{"formula": "HgZnS2", "sg": "R3m, #160", "xc": "derived from AMSET without the carriers' screening of phonons (r2SCAN's bands fitted to HSE06's, with spin-orbit coupling), and from the phonons' Boltzmann equation (r2SCAN+rVV10)", "peak p-type ZT at 600 K with the lattice thermal conductivity scaled from 300 K": 0.558}
{"formula": "Ag2MgSiTe4", "sg": "I-42m", "case": "temperature: 300", "xc": "derived from AMSET without the carriers' screening of phonons (r2SCAN's bands fitted to HSE06's, with spin-orbit coupling), and from the phonons' Boltzmann equation (r2SCAN)", "peak p-type ZT at 600 K with the lattice thermal conductivity scaled from 300 K": 0.78}
{"formula": "Cd4SiSe6", "sg": "Cc, #9", "xc": "derived from AMSET without the carriers' screening of phonons (r2SCAN's bands fitted to HSE06's, with spin-orbit coupling), and from the phonons' Boltzmann equation (r2SCAN+rVV10)", "peak p-type ZT at 600 K with the lattice thermal conductivity scaled from 300 K": 0.497}